r2SCAN+rVV10 with HSE06 band edges gives a film of Tl(0001) on Sr-ended SrHfO3(010) (orthorhombic perovskite structure) a Schottky barrier to the conduction band of 2.73 eV.

r2SCAN with HSE06 band edges gives diamond(110) covered by ScCo (remark: this method failed its lab check) a Schottky barrier to the conduction band of 4.23 eV and a Schottky barrier to the valence band of 1.06 eV.